compound & space group & theory & unit cell volume (hexagonal axes, 30 atoms) [Å³] \\
\hline
AlGaS$_3$ & R3c & PBEsol & 525.0 \\